Computed values

Pb$_{2}$MgSnS$_{4}$ in R$\bar{3}$m, rhombohedral
functional: PET-OMAD-S (machine-learned potential)
conventional cell volume (hexagonal axes): 553.1 Å³
number of formula units Z: 3

gallium monoselenide in Pnnm, orthorhombic
functional: DFT-PBEsol
conventional cell volume (8 atoms): 206.0 Å³

AlBN$_{2}$ in Pmc2$_{1}$, orthorhombic
functional: DFT-PBEsol
volume of the unit cell: 64.41 Å³
number of formula units Z: 2

Ge$_{3}$Te$_{2}$Se in P3m1, trigonal
functional: r2SCAN+rVV10
unit cell volume (6 atoms): 154.0 Å³